Calculated properties

With Stillinger-Weber (force field), we obtain for Cd₄STe₃ (space group No. 25) a unit cell volume of 251.6 Å³, a number of formula units Z of 1 and a volume per atom of 31.46 Å³.

With PBEsol, we obtain for Co8P8Te5Se3 (space group P1) a unit cell volume of 373.7 Å³ and a number of formula units Z of 1.

With rSCAN, we obtain for LiAgO (space group F-43m) a unit cell volume (Z = 4) of 153.7 Å³ and a volume per atom of 12.81 Å³.

With HSE06, we obtain for Mg₂CdZn₂O₅ (space group No. 160) a unit cell volume (hexagonal axes) of 380.8 Å³, a number of atoms in the cell of 30 and a volume per atom of 12.69 Å³.

With PBEsol, we obtain for Zr₃SiC (space group No. 63) a unit cell volume (20 atoms) of 336.2 Å³ and a volume per atom of 16.81 Å³.

With MACE-MPA-0 (machine-learned potential), we obtain for TaZr₂W₄Al (space group No. 123) a unit cell volume (8 atoms) of 140.8 Å³.

With HSE06, we obtain for Ba2Ag6In (space group P-3m1) a unit cell volume of 231.0 Å³, a number of formula units Z of 1 and a volume per atom of 25.67 Å³.

With rev-vdW-DF2, we obtain for HgSnS2 (space group P-6m2) a unit cell volume (Z = 2) of 244.3 Å³ and a volume per atom of 30.53 Å³.